## Eu₂CuS₂O₁₄Te₂ [P1̄]
DFT-r2SCAN results
C11: 116 GPa
C12: 23.7 GPa
C13: 44.2 GPa
C22: 97.0 GPa
C23: 39.5 GPa
C33: 83.7 GPa

## HfGeO₄ [P4̄2₁m]
HSE06+BSE results
refractive index at λ = 589 nm from the Bethe–Salpeter equation: 2.073

## Nb₂O₁₃Se₄ [Pc]
DFT-r2SCAN results
B/G: 1.54
longitudinal wave speed cL: 3.99 km s⁻¹
shear wave velocity: 2.35 km s⁻¹
Debye velocity: 2.61 km s⁻¹
TD: 318 K
κL,min: 0.81 W/m·K

## Ga₂Zr₅C₃ [R3̄m]
DFT-r2SCAN results
average QTAIM atomic volume of Zr: 13.5 Å³
average QTAIM atomic volume of Ga: 25.4 Å³
average QTAIM atomic volume of C: 14.7 Å³

## barium tetragermanate-type BaSi₄O₉ [P321], evaluated at temperature T = 600 K
DFT-r2SCAN results
median vg (heat carriers, highest-κ direction): 2.3 km s⁻¹
τ_median of heat carriers along the axis of largest κ: 2.0 ps

## niobium disilicide (101̄0) deposited on strontium titanate (110)
r²SCAN+rVV10 results
shortest film–substrate distance: 1.70 angstrom
interface dipole potential step ΔV: -0.32 eV

## BaCeUS6 [P-31c]
r²SCAN+rVV10 results
electric field gradient (EFG) Vzz at barium nuclei: 2.17 ×10²¹ V/m²
(Vxx − Vyy)/Vzz at the Ba site: 0.00
absolute value of the nuclear quadrupole coupling constant of barium: 12.4 MHz
highest NQR transition frequency for Ba: 6.18 MHz
electric field gradient (EFG) Vzz at cerium nuclei: 3.47 ×10²¹ V/m²
(Vxx − Vyy)/Vzz at the Ce site: 0.00

## Ti3NbFe4 [P4/mmm]
DFT-r2SCAN results
DOS(EF): 0.68 per eV per atom

## NpSc₃Cs₃S₈ [R3̄m]
r²SCAN+rVV10 results
number of 3p electrons per sulfur atom in filled states: 4.8
occupied S 3p band center relative to the valence band maximum: -2.25 eV

## NiPd₂CoSi₄ [Pm], -3% equibiaxial strain in (001), other strain components zero
DFT-PBEsol results
calculated electronic band gap: 0.00 eV

## AlZn₂CuSe₄ [I4̄2m], nitrogen dopant on a selenium site
r²SCAN with HSE06 band edges results
remark: further charges may be stable
ZPL energy for electron capture by the 0 charge state: 1.81 eV
reorganization energy for electron capture by the q = 0 defect: 0.20 eV
average phonon energy ⟨ħω⟩ for electron trapping at a defect of charge 0: 36 meV
Huang–Rhys factor S (lower bound, electron capture, q = 0): 5.6
classical energy barrier to non-radiative electron capture by the defect in charge state 0: 3.22 eV
peak photon energy emitted if electron capture by the 0 charge state is radiative: 1.61 eV

## Al-N glass (50 at.% N, balance Al), interstitial chlorine, average over sites
DFT-HSE06 results
remark: this method missed its lab check in oxides; a learned potential made the glass
vertical charge transition level above the VBM, charge 0 to -1: 2.81 eV
Ec − E_vert(0→-1): 0.73 eV

## BiCdSeS [R3m]
mBEEF results
V/N: 25.2 Å3/atom

## CuIr₂Rh₆ [C2/m]
DFT-r2SCAN results
electric field gradient (EFG) Vzz at copper nuclei: 0.53 ×10²¹ V/m²
(Vxx − Vyy)/Vzz at the Cu site: 0.62
absolute value of the nuclear quadrupole coupling constant of copper: 2.81 MHz
highest NQR transition frequency for Cu: 1.49 MHz

## Bi3SbSe6 [P21/m]
DFT-PBEsol results
V/N: 28.2 Å3/atom

## Pd₃Ba₂Si₅ [Ibam]
DFT-r2SCAN results
bandwidth of hyperbolic dispersion: 0.00 eV
average imaginary part of the interband relative permittivity (800–2500 nm): 36